Simulation summary

an In2Se3-tet/MoSi$_2$N$_4$ van der Waals heterostructure was studied in r²SCAN+rVV10, where its binding energy between the layers equals 15.87 meV/Å^2, its interlayer distance equals 3.35 Å and its interface dipole barrier equals 0.11 eV. Within r²SCAN, SrAg$_2$InSn (Imm2, no. 44) is found to have an absorption cross section per particle volume (C$_{abs}$/V) for a small sphere immersed in water, 400 to 700 nm of 16 μm²/μm³ and an absorption cross section per particle volume (C$_{abs}$/V) for a small sphere immersed in water, 700 to 1350 nm of 6.9 μm²/μm³.